{"formula": "hexagonal Sc-Cu-In compound ScCuIn", "sg": "P-62m", "xc": "r2SCAN", "plasma frequency [eV]": 3.20, "root mean square (RMS) electron velocity on the Fermi surface [×10⁵ m/s]": 4.69, "ρ·λ [×10⁻¹⁶ Ω m²]": 24.3, "ω_p,min [eV]": 1.45, "Drude plasma energy (maximum over directions) [eV]": 5.15, "ρ_0λ along the best axis [×10⁻¹⁶ Ω m²]": 10.1}
{"formula": "LaRhIrSb2", "sg": "P4/nmm", "xc": "r2SCAN", "plasma frequency [eV]": 3.44, "root mean square (RMS) electron velocity on the Fermi surface [×10⁵ m/s]": 4.08, "ρ·λ [×10⁻¹⁶ Ω m²]": 18.6, "ω_p,min [eV]": 1.98, "Drude plasma energy (maximum over directions) [eV]": 3.97, "ρ_0λ along the best axis [×10⁻¹⁶ Ω m²]": 14.3}
{"formula": "trigonal Ca-Sc-Pd-Ga compound CaScPd2Ga2", "sg": "P-3m1", "xc": "r2SCAN", "plasma frequency [eV]": 4.80, "root mean square (RMS) electron velocity on the Fermi surface [×10⁵ m/s]": 5.43, "ρ·λ [×10⁻¹⁶ Ω m²]": 12.2, "ω_p,min [eV]": 3.77, "Drude plasma energy (maximum over directions) [eV]": 5.24, "ρ_0λ along the best axis [×10⁻¹⁶ Ω m²]": 10.6}
{"formula": "tetragonal La-Ir-In compound LaIrIn5", "sg": "P4/mmm", "xc": "r2SCAN", "plasma frequency [eV]": 4.73, "root mean square (RMS) electron velocity on the Fermi surface [×10⁵ m/s]": 7.96, "ρ·λ [×10⁻¹⁶ Ω m²]": 18.1, "ω_p,min [eV]": 4.00, "Drude plasma energy (maximum over directions) [eV]": 5.06, "ρ_0λ along the best axis [×10⁻¹⁶ Ω m²]": 15.9}
{"formula": "ScAg3", "sg": "Pm-3n", "xc": "r2SCAN", "plasma frequency [eV]": 2.60, "root mean square (RMS) electron velocity on the Fermi surface [×10⁵ m/s]": 8.67, "ρ·λ [×10⁻¹⁶ Ω m²]": 63.6}
{"formula": "tetragonal Ti-Ir-Pt compound TiIrPt2", "sg": "P4/mmm", "xc": "r2SCAN", "plasma frequency [eV]": 4.61, "root mean square (RMS) electron velocity on the Fermi surface [×10⁵ m/s]": 4.50, "ρ·λ [×10⁻¹⁶ Ω m²]": 11.3, "ω_p,min [eV]": 4.36, "Drude plasma energy (maximum over directions) [eV]": 5.08, "ρ_0λ along the best axis [×10⁻¹⁶ Ω m²]": 9.27}
{"formula": "tetragonal Hf-Ir-Ga compound Hf2IrGa2", "sg": "P4/mnc", "xc": "r2SCAN", "plasma frequency [eV]": 1.39, "root mean square (RMS) electron velocity on the Fermi surface [×10⁵ m/s]": 3.23, "ρ·λ [×10⁻¹⁶ Ω m²]": 95.0, "ω_p,min [eV]": 1.24, "Drude plasma energy (maximum over directions) [eV]": 1.65, "ρ_0λ along the best axis [×10⁻¹⁶ Ω m²]": 73.4}
{"formula": "orthorhombic Nb-Au compound Nb2Au", "sg": "Fmmm", "xc": "r2SCAN", "plasma frequency [eV]": 5.69, "root mean square (RMS) electron velocity on the Fermi surface [×10⁵ m/s]": 5.81, "ρ·λ [×10⁻¹⁶ Ω m²]": 9.83, "ω_p,min [eV]": 4.49, "Drude plasma energy (maximum over directions) [eV]": 6.24, "ρ_0λ along the best axis [×10⁻¹⁶ Ω m²]": 7.47}
{"formula": "SrNiHf2N4", "sg": "Cmcm", "xc": "r2SCAN", "plasma frequency [eV]": 1.84, "root mean square (RMS) electron velocity on the Fermi surface [×10⁵ m/s]": 3.66, "ρ·λ [×10⁻¹⁶ Ω m²]": 53.8, "ω_p,min [eV]": 0.65, "Drude plasma energy (maximum over directions) [eV]": 2.89, "ρ_0λ along the best axis [×10⁻¹⁶ Ω m²]": 22.0}
{"formula": "cubic Mg-Co-Ni-Sn compound MgCoNiSn", "sg": "F-43m", "xc": "r2SCAN", "plasma frequency [eV]": 5.75, "root mean square (RMS) electron velocity on the Fermi surface [×10⁵ m/s]": 8.21, "ρ·λ [×10⁻¹⁶ Ω m²]": 12.8, "transport spin polarization P_t [%]": 62}
{"formula": "SrPtGa6", "sg": "P4/mmm", "xc": "r2SCAN", "plasma frequency [eV]": 5.36, "root mean square (RMS) electron velocity on the Fermi surface [×10⁵ m/s]": 9.06, "ρ·λ [×10⁻¹⁶ Ω m²]": 16.1, "ω_p,min [eV]": 3.67, "Drude plasma energy (maximum over directions) [eV]": 6.03, "ρ_0λ along the best axis [×10⁻¹⁶ Ω m²]": 12.8}
{"formula": "tetragonal Zr-Nb-Ga compound ZrNb2Ga4", "sg": "I4/mmm", "xc": "r2SCAN", "plasma frequency [eV]": 2.44, "root mean square (RMS) electron velocity on the Fermi surface [×10⁵ m/s]": 4.37, "ρ·λ [×10⁻¹⁶ Ω m²]": 39.1, "ω_p,min [eV]": 2.42, "Drude plasma energy (maximum over directions) [eV]": 2.45, "ρ_0λ along the best axis [×10⁻¹⁶ Ω m²]": 39.0}
{"formula": "tetragonal praseodymium magnesium silicide PrMgSi2", "sg": "I41/amd", "xc": "r2SCAN", "plasma frequency [eV]": 3.12, "root mean square (RMS) electron velocity on the Fermi surface [×10⁵ m/s]": 6.22, "ρ·λ [×10⁻¹⁶ Ω m²]": 33.7, "ω_p,min [eV]": 2.02, "Drude plasma energy (maximum over directions) [eV]": 3.54, "ρ_0λ along the best axis [×10⁻¹⁶ Ω m²]": 27.6}
{"formula": "orthorhombic lanthanum platinum arsenide La2Pt3As", "sg": "Fmmm", "xc": "r2SCAN", "plasma frequency [eV]": 1.84, "root mean square (RMS) electron velocity on the Fermi surface [×10⁵ m/s]": 3.53, "ρ·λ [×10⁻¹⁶ Ω m²]": 55.3, "ω_p,min [eV]": 1.74, "Drude plasma energy (maximum over directions) [eV]": 1.93, "ρ_0λ along the best axis [×10⁻¹⁶ Ω m²]": 48.5}
{"formula": "orthorhombic Zr-Ti compound ZrTi3", "sg": "Pmm2", "xc": "r2SCAN", "plasma frequency [eV]": 3.62, "root mean square (RMS) electron velocity on the Fermi surface [×10⁵ m/s]": 3.34, "ρ·λ [×10⁻¹⁶ Ω m²]": 13.3, "ω_p,min [eV]": 3.59, "Drude plasma energy (maximum over directions) [eV]": 3.66, "ρ_0λ along the best axis [×10⁻¹⁶ Ω m²]": 12.1}
{"formula": "tetragonal Pd-Au-Bi compound PdAu5Bi4", "sg": "I4", "xc": "r2SCAN", "plasma frequency [eV]": 5.13, "root mean square (RMS) electron velocity on the Fermi surface [×10⁵ m/s]": 7.30, "ρ·λ [×10⁻¹⁶ Ω m²]": 14.5, "ω_p,min [eV]": 4.61, "Drude plasma energy (maximum over directions) [eV]": 6.05, "ρ_0λ along the best axis [×10⁻¹⁶ Ω m²]": 10.7}
{"formula": "Sr2AgIn5", "sg": "Cmcm", "xc": "r2SCAN", "plasma frequency [eV]": 3.19, "root mean square (RMS) electron velocity on the Fermi surface [×10⁵ m/s]": 5.35, "ρ·λ [×10⁻¹⁶ Ω m²]": 28.0, "ω_p,min [eV]": 2.47, "Drude plasma energy (maximum over directions) [eV]": 3.76, "ρ_0λ along the best axis [×10⁻¹⁶ Ω m²]": 20.2}
{"formula": "tetragonal Nb-Pd-In compound NbPd9In2", "sg": "P4/mmm", "xc": "r2SCAN", "plasma frequency [eV]": 3.00, "root mean square (RMS) electron velocity on the Fermi surface [×10⁵ m/s]": 4.83, "ρ·λ [×10⁻¹⁶ Ω m²]": 28.6, "ω_p,min [eV]": 2.15, "Drude plasma energy (maximum over directions) [eV]": 3.35, "ρ_0λ along the best axis [×10⁻¹⁶ Ω m²]": 23.5}
{"formula": "orthorhombic lanthanum yttrium antimonide LaY2Sb", "sg": "Cmcm", "xc": "r²SCAN+rVV10", "plasma frequency [eV]": 1.97, "root mean square (RMS) electron velocity on the Fermi surface [×10⁵ m/s]": 2.66, "ρ·λ [×10⁻¹⁶ Ω m²]": 37.1, "ω_p,min [eV]": 1.28, "Drude plasma energy (maximum over directions) [eV]": 2.62, "ρ_0λ along the best axis [×10⁻¹⁶ Ω m²]": 22.6}
{"formula": "trigonal Hf-Ta-Cr compound HfTa3Cr8", "sg": "P3m1", "xc": "r2SCAN", "plasma frequency [eV]": 2.92, "root mean square (RMS) electron velocity on the Fermi surface [×10⁵ m/s]": 2.66, "ρ·λ [×10⁻¹⁶ Ω m²]": 16.7, "ω_p,min [eV]": 2.83, "Drude plasma energy (maximum over directions) [eV]": 2.97, "ρ_0λ along the best axis [×10⁻¹⁶ Ω m²]": 15.1}
{"formula": "Sr6Rh2Pt", "sg": "P-31m", "xc": "r2SCAN", "plasma frequency [eV]": 2.63, "root mean square (RMS) electron velocity on the Fermi surface [×10⁵ m/s]": 4.69, "ρ·λ [×10⁻¹⁶ Ω m²]": 34.0, "ω_p,min [eV]": 2.34, "Drude plasma energy (maximum over directions) [eV]": 3.14, "ρ_0λ along the best axis [×10⁻¹⁶ Ω m²]": 25.3}
{"formula": "monoclinic magnesium palladium arsenide MgPd5As2", "sg": "C2/m", "xc": "r2SCAN", "plasma frequency [eV]": 4.01, "root mean square (RMS) electron velocity on the Fermi surface [×10⁵ m/s]": 5.06, "ρ·λ [×10⁻¹⁶ Ω m²]": 16.5, "ω_p,min [eV]": 3.68, "Drude plasma energy (maximum over directions) [eV]": 4.33, "ρ_0λ along the best axis [×10⁻¹⁶ Ω m²]": 13.8}
{"formula": "SrCoPH", "sg": "P4/nmm", "xc": "r2SCAN", "plasma frequency [eV]": 3.42, "root mean square (RMS) electron velocity on the Fermi surface [×10⁵ m/s]": 5.49, "ρ·λ [×10⁻¹⁶ Ω m²]": 23.2, "ω_p,min [eV]": 0.34, "Drude plasma energy (maximum over directions) [eV]": 4.18, "ρ_0λ along the best axis [×10⁻¹⁶ Ω m²]": 15.5}
{"formula": "orthorhombic lanthanum rhodium silicide La3Rh3Si2", "sg": "Pnma", "xc": "r2SCAN", "plasma frequency [eV]": 1.24, "root mean square (RMS) electron velocity on the Fermi surface [×10⁵ m/s]": 1.55, "ρ·λ [×10⁻¹⁶ Ω m²]": 55.6, "ω_p,min [eV]": 1.00, "Drude plasma energy (maximum over directions) [eV]": 1.36, "ρ_0λ along the best axis [×10⁻¹⁶ Ω m²]": 47.8}